DFT results

Compound; Symmetry; Theory; Result
CoIr3; R-3m; r²SCAN; "saturation magnetisation μ_0M_s 0.42 T; Fermi-level spin polarization -21 %"
CuLaOSe; P4/nmm; r²SCAN; "one-dimensional rms displacement of La atoms at 0 K 0.033 Å; one-dimensional rms displacement of Cu atoms at 0 K 0.060 Å; one-dimensional rms displacement of O atoms at 0 K 0.057 Å; one-dimensional rms displacement of Se atoms at 0 K 0.044 Å"
GaPtPdMg; F-43m; r²SCAN; "CIELAB lightness 80; CIELAB a* 3; colour coordinate b* 25; CIELAB chroma C* 26"
LaKTe₄; P4/nbm; GGA-PBEsol; formation enthalpy -1.0 eV/atom
PuKGeO₅; C2/c; r2SCAN+U; net magnetization 0.4 μB/atom
Pt₂RuLa₅; C2/m; r²SCAN; "zz component of the Ru electric-field-gradient tensor in its principal axis system -4.06 ×10²¹ V/m²; asymmetry parameter of the electric field gradient at Ru 0.27; Ru quadrupolar coupling magnitude 45.2 MHz; highest NQR transition frequency for Ru 13.4 MHz"
Sr4Th3UN8; R-3m; r²SCAN; magnetic moment on the uranium atom 1.04 μ_B
PaTl₂Rb₃O₆; P-3m1; r²SCAN; DOS at the Fermi level (SOC included) 0.10 per eV per atom